Simulation summary

crystal, space group, theory, result
L12 PtNi₃, Pm3̄m, PET-OMat-S (machine-learned potential), unit-cell volume (4 atoms) 48.44 Å³; volume per atom 12.11 Å³
cubic BaCrO₃, -, r2SCAN, unit-cell volume (Z = 1) 59.95 Å³